Ag7Te (Fm-3m); r²SCAN; E_above_hull: 116 meV/atom; atomisation energy per atom: 2.72 eV per atom; N(E$_{F}$): 0.25 per eV per atom; unrenormalized Sommerfeld coefficient γ$_{0}$: 4.80 mJ/(mol K²); density ρ: 9.77 g/cc; formation energy with SOC: 0.080 eV per atom
La$_{7}$Pd$_{5}$In$_{6}$Ge$_{3}$ (P-6, #174); r²SCAN; E_above_hull: 0.0 meV/atom; atomisation energy per atom: 4.43 eV per atom; N(E$_{F}$): 0.55 per eV per atom; unrenormalized Sommerfeld coefficient γ$_{0}$: 27.1 mJ/(mol K²); density ρ: 7.72 g/cc
V2MoCr8 (C2/m); r²SCAN; E_above_hull: 86 meV/atom; atomisation energy per atom: 3.84 eV per atom; N(E$_{F}$): 0.49 per eV per atom; unrenormalized Sommerfeld coefficient γ$_{0}$: 12.6 mJ/(mol K²); density ρ: 7.02 g/cc
W7Mo (R-3m); r²SCAN; E_above_hull: 0.0 meV/atom; atomisation energy per atom: 7.68 eV per atom; N(E$_{F}$): 0.37 per eV per atom; unrenormalized Sommerfeld coefficient γ$_{0}$: 7.04 mJ/(mol K²); density ρ: 18.08 g/cc; formation energy with SOC: -0.001 eV per atom
BiRhGeO$_{6}$ (P-31c, #163); r²SCAN; E_above_hull: 73 meV/atom; atomisation energy per atom: 4.43 eV per atom; N(E$_{F}$): 0.16 per eV per atom; unrenormalized Sommerfeld coefficient γ$_{0}$: 3.51 mJ/(mol K²); density ρ: 7.31 g/cc; formation energy with SOC: -1.186 eV per atom
BiSbAs$_{2}$ (R3m, #160); r2SCAN+rVV10; E_above_hull: 38 meV/atom; atomisation energy per atom: 2.86 eV per atom; N(E$_{F}$): 0.16 per eV per atom; unrenormalized Sommerfeld coefficient γ$_{0}$: 1.48 mJ/(mol K²); density ρ: 7.09 g/cc; formation energy with SOC: 0.033 eV per atom
PdPt2Al2 (P4/mbm); r²SCAN; E_above_hull: 68 meV/atom; atomisation energy per atom: 5.44 eV per atom; N(E$_{F}$): 0.26 per eV per atom; unrenormalized Sommerfeld coefficient γ$_{0}$: 3.10 mJ/(mol K²); density ρ: 12.21 g/cc; formation energy with SOC: -0.895 eV per atom
Sc13Os3Br16 (Pnnm); r2SCAN+rVV10; E_above_hull: 34 meV/atom; atomisation energy per atom: 4.74 eV per atom; N(E$_{F}$): 0.32 per eV per atom; unrenormalized Sommerfeld coefficient γ$_{0}$: 24.3 mJ/(mol K²); density ρ: 4.57 g/cc; formation energy with SOC: -1.475 eV per atom